First-principles data

crystal	space group	theory	result
alpha-NbPd₃	-	r2SCAN meta-GGA	unit-cell volume (8 atoms) 122.1 Å³
strontium azide	Fddd	r²SCAN+rVV10	unit-cell volume (56 atoms) 815.4 Å³
Cs4SeCl2	Cmmm	r2SCAN meta-GGA	unit-cell volume 723.9 Å³; number of atoms in the cell 14
Pt₃In	P6₃/mmc	r2SCAN meta-GGA	unit-cell volume 130.1 Å³; number of formula units Z 2; volume per atom 16.26 Å³
Mg2SbN3	Cm	r2SCAN meta-GGA	unit-cell volume 331.4 Å³; number of atoms in the cell 24; volume per atom 13.81 Å³
Tl₂Bi₂SnO₆	P3̄	r²SCAN+rVV10	unit-cell volume (Z = 1) 208.7 Å³
MnB31N32	P-43m	r2SCAN meta-GGA	unit-cell volume 386.6 Å³; number of atoms in the cell 64
B1 scandium monosulfide	-	DFT-LDA	unit-cell volume 132.1 Å³; number of formula units Z 4; volume per atom 16.52 Å³